Computed values

According to r²SCAN + SOC, GaKOS in Pmc2_1, No. 26 has a r2SCAN gap with the coupling of 2.98 eV.
According to r²SCAN + SOC, BrHfI5Rb2 in I4mm, No. 107 has a r2SCAN gap with the coupling of 2.07 eV.
At the r²SCAN + SOC level, O10P2Ti2Zn in Fdd2, No. 43 shows a r2SCAN gap with the coupling of 3.47 eV.
According to r²SCAN + SOC, RbK3(SeO3)2 in P-3 has a r2SCAN gap with the coupling of 4.73 eV.